{"compound": "HfSe6Zr2", "space_group": "#162", "method": "r2SCAN+rVV10", "B_0 [GPa]": 35}
{"compound": "Ca2PtZn7", "space_group": "#115", "method": "r²SCAN", "B_0 [GPa]": 71}
{"compound": "O7Sc2Ti2", "space_group": "#12", "method": "r²SCAN", "B_0 [GPa]": 147}
{"compound": "Cu2Se3Si", "space_group": "#36", "method": "PET-OMAD-S (machine-learned potential)", "B_0 [GPa]": 71}
{"compound": "CaZrGeO5", "space_group": "P-1", "method": "r²SCAN", "B_0 [GPa]": 111}
{"compound": "Mn3Ni2", "space_group": "#123", "method": "r²SCAN", "B_0 [GPa]": 127}
{"compound": "LaCuAgIn", "space_group": "F-43m", "method": "r²SCAN", "B_0 [GPa]": 75}
{"compound": "Ni4Ti3", "space_group": "#139", "method": "EAM (force field)", "remark": "doubtful: it relaxed to a cell whose proportions differ from the given one's by over 8%", "B_0 [GPa]": 122}
{"compound": "AsB3GaSb3", "space_group": "#25", "method": "PET-MAD-S 1.6 (machine-learned potential)", "B_0 [GPa]": 91}
{"compound": "As2Mo2O12Sr", "space_group": "#14", "method": "r²SCAN", "B_0 [GPa]": 60}
{"compound": "cubic rubidium perchlorate", "space_group": "#216", "method": "r²SCAN", "B_0 [GPa]": 16, "expt.": "RbClO4 (Pnma): bulk modulus 17.1 GPa"}
{"compound": "N4YZr3", "space_group": "#65", "method": "r²SCAN", "B_0 [GPa]": 239}